Computed values

Compound	Space group	Functional	Calculated VBM–CBM gap [eV]
monoclinic Al<sub>2</sub>S<sub>5</sub>Zn<sub>2</sub>	P2<sub>1</sub>, monoclinic	DD-RSH-CAM with spin-orbit coupling	5.01